First-principles data

Compound & Symmetry & Case & Functional & Remark & Result & observed \\
\hline
Y$_{6}$Rh$_{2}$Ge & Immm, no. 71 & - & r²SCAN & - & Fermi-level DOS projected onto Y 4d orbitals (per eV per Y atom) 0.63; Fermi-level DOS projected onto Rh 4d orbitals (per eV per Rh atom) 0.20; Fermi-level DOS projected onto Ge 4s orbitals (per eV per Ge atom) 0.031; Fermi-level DOS projected onto Ge 4p orbitals (per eV per Ge atom) 0.13 & - \\
ZnInAsTe & Cc & no spin & r2SCAN+rVV10 & - & formation energy from the elements -0.42 eV atom⁻¹ & - \\
C$_{14}$H$_{18}$N$_{4}$O$_{3}$ & P$\bar{1}$, no. 2 & - & r2SCAN+rVV10 & - & m$_{e}$* 4.90 m0 & - \\
(20$\bar{1}$) Cu$_{2}$TeS$_{2}$ surface & C2/m, no. 12 & - & r2SCAN+rVV10 & perhaps lowered by a distortion & surface energy σ 0.18 J m⁻² & - \\
4H-SiC & - & P–Sc complex (P$_{\mathrm{Si}}$–Sc$_{\mathrm{Si}}$) & HSE & - & E$_{b}$ (isolated defects minus complex) for Fermi energy at the valence band edge 0.21 eV; E$_{b}$ (isolated defects minus complex) for Fermi energy at mid-gap 0.52 eV; E$_{b}$ (isolated defects minus complex) for Fermi energy at the conduction band edge 0.52 eV; E$_{b}$ (isolated defects minus complex) for neutral defects 3.19 eV & - \\
CoGe & Pnma, no. 62 & -1% biaxial strain in the (010) plane & GGA-PBEsol & - & electronic DOS in a window of about ±0.2 eV centered on the Fermi energy 0.824 states/eV per atom; strain energy per atom 1.453 meV atom⁻¹; average in-plane stress (tensile positive) -1.499 GPa & - \\
Zn$_{2}$B$_{6}$Sb$_{5}$ & C2/m, no. 12 & no spin & r2SCAN+rVV10 & - & cell volume per atom 18.2 A^3/atom & - \\
HfO2 & C2/m & - & r²SCAN & - & dE_g/dP 27.7 meV/GPa; calculated band gap volume deformation potential -5.07 eV; calculated direct band gap deformation potential ∂E$_{g}$,dir/∂ln V -5.18 eV; B 183 GPa & HfO2 (PbCl2 type, Pnma): bulk modulus 340 GPa \\
Fe$_{9}$F$_{31}$ & P1, no. 1 & transition: Curie & HSE06 fit to orders, Monte Carlo & - & Curie point from an HSE06 fit to magnetic orderings 365 K & - \\
ScVO$_{4}$ & P2/c, no. 13 & p-type transport & HSE06+SOC & - & thermoelectric power at 600 K and a carrier density of 1e+18 cm⁻³ 709 μV K⁻¹; thermoelectric power at 600 K and a carrier density of 1e+19 cm⁻³ 511 μV K⁻¹; thermoelectric power at 600 K and a carrier density of 1e+20 cm⁻³ 315 μV K⁻¹; thermoelectric power at 600 K and a carrier density of 1e+21 cm⁻³ 138 μV K⁻¹ & - \\
ScAlO$_{3}$ perovskite & Pnma, no. 62 & - & r²SCAN & - & Sc 3d orbital occupancy per atom 1.2; band center ε_3d − E$_{VBM}$ of occupied Sc states -2.58 eV; Al 3p orbital occupancy per atom 0.7; band center ε_3p − E$_{VBM}$ of occupied Al states -3.88 eV; O 2p orbital occupancy per atom 5.1; band center ε_2p − E$_{VBM}$ of occupied O states -2.30 eV & - \\
4H-GaSe & - & substitutional Br on the Se site (Br$_{\mathrm{Se}}$), site 2a at 0 0 0.36 & r2SCAN+rVV10 with HSE06 band edges & - & unpaired-electron count n$_{unp}$ at a net charge of +1 0.00; unpaired-electron count n$_{unp}$ at a net charge of 0 1; unpaired-electron count n$_{unp}$ at a net charge of -1 0.00 & - \\
CuGaMoO$_{5}$ & P2$_{1}$/c, no. 14 & - & r²SCAN & - & total magnetic moment per atom 0.00 μ_B/atom & - \\
Ca14Zn4Al12O35 & F23 & - & r2SCAN shifted to the HSE06 gap & - & direct-transition absorption coefficient α(589 nm) 7.0 per μm; ideal PCE at 0.5 μm absorber thickness (direct transitions only) 7.9 % & - \\
ScMgPt$_{6}$ & P4/mmm, no. 123 & - & r²SCAN & - & calculated E$_{g}$^SOC 0.00 eV & - \\
K$_{6}$HgSe$_{4}$ & P6$_{3}$mc, no. 186 & - & r2SCAN+rVV10 & without LO-TO splitting & highest optical phonon frequency at Γ 169 1/cm & - \\